DFT results

crystal & symmetry & method & volume [Å³/atom] \\
\hline
PbHgO3 & R-3 & DFT (r2SCAN) & 15 \\
RuSbZr & P31m, trigonal & PET-OMat-S (machine-learned potential) & 19 \\
Ta2Ru3Pd3 & Pmmm & DFT (r2SCAN) & 15 \\
AgAsBa$_{2}$ & R$\bar{3}$m, rhombohedral & r²SCAN+rVV10 & 39 \\